trigonal C3 Hf2 Ti1 [P-3m1, trigonal] was studied in PET-OMAD-S (machine-learned potential), where its lowest q = 0 optical phonon frequency ν_opt (minus sign if imaginary) equals 115.5 cm⁻¹, its isotropically averaged linear thermal expansion coefficient (TEC) at 300 K equals 6.904 ×10⁻⁶ K⁻¹, its linear thermal expansivity normal to the c-axis at 300 K equals 5.903 ×10⁻⁶ K⁻¹, its CTE ∥ c at 300 K equals 8.905 ×10⁻⁶ K⁻¹, its Grüneisen γ(300 K) equals 1.776 and its heat capacity at constant pressure (300 K) equals 112.32 J/(mol K).